We ran r2SCAN meta-GGA on LuTa3O9 (space group Pnma, #62) and found that its volume of the conventional unit cell is 595.9 Å³ and its number of formula units Z is 4.
We ran DFT (PBE) on Sc3GaO6 (space group R3) and found that its unit cell volume (hexagonal axes, 30 atoms) is 344.8 Å³ and its volume per atom is 11.49 Å³.
When W2Cr3N5 (space group P-6m2, #187) is calculated with DFT (PBEsol), the unit-cell volume (Z = 1) is 88.68 Å³.
We ran r2SCAN meta-GGA on C15 TiCo2 and found that its volume of the conventional unit cell is 299.0 Å³ and its number of atoms in the cell is 24.